First-principles data

Task: estimate the r2SCAN result for As₂Ru₃V₂ [R3m].
Answer: unit-cell volume (hexagonal axes) 306.2 Å³, number of atoms in the cell 21 and volume per atom 14.58 Å³

Q: What does HSE12 give for Pd₆SbTe₂ [I4mm]?
A: The unit-cell volume is 341.4 Å³, the number of atoms in the cell is 18 and the volume per atom is 18.97 Å³.

Task: estimate the LDA result for ordered In₀.₅Ga₀.₅P₀.₇₅As₀.₂₅ [P-4m2].
Answer: unit-cell volume 181.0 Å³, number of atoms in the cell 8 and volume per atom 22.63 Å³

Q: What does PBE give for InN₂Sc [R-3m]?
A: The unit-cell volume (hexagonal axes) is 293.9 Å³ and the number of formula units Z is 6.

Task: estimate the PET-OMat-S (machine-learned potential) result for AlGeTa [I4mm].
Answer: unit-cell volume (6 atoms) 99.13 Å³

Task: estimate the r2SCAN result for Al₂Ge₂Mn [P-3m1].
Answer: unit-cell volume 93.75 Å³ and number of formula units Z 1

Q: What does PBEsol give for Pb₆SSe₃Te₂ [P3m1]?
A: The unit-cell volume is 352.3 Å³ and the number of formula units Z is 1.

Task: estimate the GFN1-xTB (tight binding) result for AlAs₃Ga₂ [Imm2].
Answer: unit-cell volume (Z = 2) 278.5 Å³ and volume per atom 23.20 Å³